compound	symmetry	functional	result
Tl2NdSmSe4	P2/m	r2SCAN+rVV10	electron density of states mass 1.4 m_e; effective density of conduction states at 300 K 4.3e+19 per cm³; distance to the next conduction band 0.04 eV; hole mass 0.28 m_e; hole density of states mass 0.29 m_e; effective density of valence states at 300 K 4e+18 per cm³
Cs8Fe2O7	P21/c	r2SCAN+U	electron density of states mass 0.51 m_e; effective density of conduction states at 300 K 9.2e+18 per cm³; distance to the next conduction band of its spin 0.17 eV; hole mass 23 m_e; hole density of states mass 13 m_e; effective density of valence states at 300 K 1.2e+21 per cm³
BiMgCrO5 (bismuth magnesium chromium oxide)	#14	r2SCAN+U	electron density of states mass 8.4 m_e; effective density of conduction states at 300 K 6.1e+20 per cm³; distance to the next conduction band of its spin 0.00 eV; distance to the conduction bottom of the other spin 0.99 eV; hole mass 2.7 m_e; hole density of states mass 1.7 m_e
Y4Te3S4	#12	r2SCAN+rVV10	electron density of states mass 1.1 m_e; effective density of conduction states at 300 K 2.9e+19 per cm³; distance to the next conduction band 0.77 eV; hole mass 0.76 m_e; hole density of states mass 2.0 m_e; effective density of valence states at 300 K 6.9e+19 per cm³
C5H6O3	#14	r2SCAN+rVV10	electron density of states mass 15 m_e; effective density of conduction states at 300 K 1.5e+21 per cm³; distance to the next conduction band 0.00 eV; hole mass 8.0 m_e; hole density of states mass 9.8 m_e; effective density of valence states at 300 K 7.7e+20 per cm³